Computed values

- Th2B2C3 (Pnnm): DFT-r2SCAN elastic modulus c11 296 GPa, elastic modulus c12 116 GPa, elastic modulus c13 109 GPa, elastic modulus c22 384 GPa, elastic modulus c23 60.2 GPa, elastic modulus c33 254 GPa
- YTi2Si4 (Immm): DFT-r2SCAN elastic modulus c44 76.8 GPa, elastic modulus c55 58.1 GPa, elastic modulus c66 104 GPa
- barbosalite (Fe3(PO4)2(OH)2): r²SCAN+U elastic modulus c46 -1.6 GPa
- C5H10CuO6 (P21): r²SCAN+rVV10 elastic modulus c46 0.0 GPa